First-principles data

compound  space group  theory  result
Ti$_{2}$W$_{3}$SiC$_{6}$  #189  MACE-MPA-0 (machine-learned potential)  unit cell volume (12 atoms) 140.8 Å³
InLa$_{3}$O$_{6}$  #36  r2SCAN+rVV10  volume of the conventional unit cell (Z = 4) 651.2 Å³
Ga$_{7}$InSe$_{8}$  #111  PET-OMat-S (machine-learned potential)  cell volume 398.7 Å³; number of atoms in the cell 16; volume per atom 24.92 Å³
AlZnPtPd$_{5}$  #123  DFT-PBEsol  unit cell volume (Z = 1) 114.3 Å³
Ba2NdBiO6  C2/m  DFT (r2SCAN)  cell volume (Z = 2) 334.2 Å³; volume per atom 16.71 Å³
V$_{4}$W  #2  PET-OMat-S (machine-learned potential)  cell volume 69.90 Å³; number of atoms in the cell 5
SnPt$_{2}$Sc$_{2}$  #156  DFT (r2SCAN)  unit cell volume (Z = 1) 100.1 Å³; volume per atom 20.01 Å³
SnMgF$_{6}$  #148  DFT-PBEsol  cell volume (hexagonal axes) 336.8 Å³; number of atoms in the cell 24